Computed values

1. monoclinic Mg₂AuZn (#11): r2SCAN electronic density of states at the Fermi level N(EF) 0.29 per eV per atom
2. ScCrRu2C (P4/mmm): r2SCAN electronic density of states at the Fermi level N(EF) 0.19 per eV per atom
3. YSc3Fe (Pm-3m): r2SCAN electronic density of states at the Fermi level N(EF) 1.01 per eV per atom
4. tetragonal Hf₄TiIn₃ (#123): r2SCAN electronic density of states at the Fermi level N(EF) 0.90 per eV per atom
5. Ba4RhAgZn2 (P-6m2): r2SCAN+rVV10 electronic density of states at the Fermi level N(EF) 0.68 per eV per atom
6. orthorhombic NbMoB (#63): r2SCAN electronic density of states at the Fermi level N(EF) 0.38 per eV per atom
7. tetragonal La₂Rh₃ZnSb₄ (#115): r2SCAN electronic density of states at the Fermi level N(EF) 0.44 per eV per atom
8. triclinic Hf₁₃S₂₄ (#2): r2SCAN electronic density of states at the Fermi level N(EF) 0.30 per eV per atom
9. Sc4FePt (C2/c): r2SCAN electronic density of states at the Fermi level N(EF) 0.68 per eV per atom
10. hexagonal SrRh₆As₄ (#187): r2SCAN electronic density of states at the Fermi level N(EF) 0.48 per eV per atom
11. Sr3Ir2In3 (Cmcm): r2SCAN electronic density of states at the Fermi level N(EF) 0.68 per eV per atom
12. tetragonal Mg₂Rh₂Si (#127): r2SCAN electronic density of states at the Fermi level N(EF) 0.43 per eV per atom
13. tetragonal Y₅Sb₄P (#139): r2SCAN+rVV10 electronic density of states at the Fermi level N(EF) 0.11 per eV per atom
14. Sr2AgGa4Ge3 (P-4m2): r2SCAN electronic density of states at the Fermi level N(EF) 0.30 per eV per atom
15. hexagonal Y₃Ru₄Al₁₂ (#194): r2SCAN electronic density of states at the Fermi level N(EF) 0.39 per eV per atom
16. Nb2WTe4Se2 (R3m): r2SCAN+rVV10 electronic density of states at the Fermi level N(EF) 0.30 per eV per atom
17. orthorhombic IrAgB (#43): r2SCAN electronic density of states at the Fermi level N(EF) 0.17 per eV per atom
18. cubic Zn₇In (#225): r2SCAN electronic density of states at the Fermi level N(EF) 0.31 per eV per atom
19. orthorhombic ZrNi₅P₂ (#71): r2SCAN electronic density of states at the Fermi level N(EF) 0.75 per eV per atom
20. ErPdZn (P-62m): r2SCAN electronic density of states at the Fermi level N(EF) 0.67 per eV per atom
21. orthorhombic Y₂Pt (#62): r2SCAN electronic density of states at the Fermi level N(EF) 0.93 per eV per atom
22. cubic ScTaFe₂ (#225): r2SCAN electronic density of states at the Fermi level N(EF) 0.36 per eV per atom
23. tetragonal VCr₃Ir₄ (#139): r2SCAN electronic density of states at the Fermi level N(EF) 0.78 per eV per atom
24. hexagonal Dy₁₂Re₅C₁₅ (#189): r2SCAN electronic density of states at the Fermi level N(EF) 0.29 per eV per atom
25. Y5Rh2Ag (I4/mcm): r2SCAN electronic density of states at the Fermi level N(EF) 0.65 per eV per atom
26. tetragonal La₂Rh₃PdGa₄ (#115): r2SCAN electronic density of states at the Fermi level N(EF) 0.55 per eV per atom
27. Y2PdSi (Amm2): r2SCAN electronic density of states at the Fermi level N(EF) 0.45 per eV per atom
28. tetragonal Pd₆PtAg (#123): r2SCAN electronic density of states at the Fermi level N(EF) 1.08 per eV per atom
29. tetragonal HfMoIr₆ (#123): r2SCAN electronic density of states at the Fermi level N(EF) 0.33 per eV per atom
30. Ti3AuAl2 (P4/mmm): r2SCAN electronic density of states at the Fermi level N(EF) 0.60 per eV per atom
31. orthorhombic Ca₄AgAuN (#63): r2SCAN electronic density of states at the Fermi level N(EF) 0.31 per eV per atom
32. orthorhombic MgAg₆Zn₆ (#71): r2SCAN electronic density of states at the Fermi level N(EF) 0.27 per eV per atom